- rhombohedral Rb2PbBe2F8 (R-3m, No. 166): r2SCAN shifted to the HSE06 gap refractive index at long wavelengths 1.53, electronic permittivity 2.35, refractive index at 589 nm 1.55, birefringence at long wavelengths 0.009, birefringence at 589 nm 0.008, Abbe number 64
- monoclinic Sr2Ir2Al3 (C2/m, No. 12): r²SCAN mean Bader charge (Sr) 1.31 e, mean Bader charge (Ir) -3.46 e, mean Bader charge (Al) 1.43 e
- orthorhombic WRuAl2 (Amm2, No. 38): PET-OMat-S (machine-learned potential) shear modulus (Hill average) 30.82 GPa, Young's modulus (Hill average) 87.44 GPa, Poisson's ratio (Hill average) 0.419, longitudinal speed of sound in a polycrystal 4.815 km/s, transverse speed of sound in a polycrystal 1.801 km/s, elastic Debye temperature 247.8 K
- rhombohedral Ag2GaIO6 (R3, No. 146): r2SCAN+rVV10 shear modulus 16 GPa, Young's modulus 47 GPa
- orthorhombic InGa2N3 (Cmc2_1, No. 36): r2SCAN+rVV10 energy of formation -0.52 eV/atom
- (100)-oriented tetragonal RuCo4Ni2 surface (I4mm, No. 107), 6.3 Å slab: BEEF-vdW (remark: doubtful: the cells may differ in a second way, such as a distortion that only some of them made, so their differences needn't come from the stated change) net moment 1.24 μB/atom
- CsK2AgBr4 (Cmcm): r2SCAN+rVV10 energy above hull 18 meV/atom, cohesive energy 3.06 eV/atom, density 3.71 g/cm³
- Ti6RhCu (I4/mmm): r²SCAN energy of formation -0.25 eV/atom
- rhombohedral Ba2AuO2I (R-3m, No. 166): optPBE-vdW mean electron mass 0.65 m_e
- monoclinic Ti4Mo2C3S3 (C2/c, No. 15): r²SCAN field gradient Vzz (Mo) 3.48 ×10²¹ V/m², field gradient's asymmetry (Mo) 0.12, quadrupole coupling size (Mo) 1.85 MHz, highest NQR line (Mo) 0.554 MHz
- Si0.33Te0.67 glass: r2SCAN+rVV10 (remark: a learned potential made the glass) density 4.34 g/cm³
- monoclinic Pb2Pu2O7 (Cm, No. 8): r2SCAN+U calculated least direct gap 0.40 eV, calculated band gap with spin-orbit coupling 0.26 eV
- Na3Tb2SbTe6 (C2/m): HSE06 (remark: 4f levels left out) calculated band gap 2.26 eV
- triclinic LuMoO4Cl (P-1, No. 2), electron carriers: r2SCAN+SOC Seebeck coefficient at 900 K (doping 1e+18 per cm³) -740 μV/K, Seebeck coefficient at 900 K (doping 1e+19 per cm³) -542 μV/K, Seebeck coefficient at 900 K (doping 1e+20 per cm³) -345 μV/K, Seebeck coefficient at 900 K (doping 1e+21 per cm³) -164 μV/K
- η-Zr3Zn3O: r²SCAN plasma frequency 1.59 eV, rms Fermi velocity 1.58 ×10⁵ m/s, resistivity times mean free path 34.8 ×10⁻¹⁶ Ω m², spin polarisation of current 8 %
- Rb2CaNiF6 (Fm-3m): r2SCAN+U mean spins with what they induce (Ni) 2 μB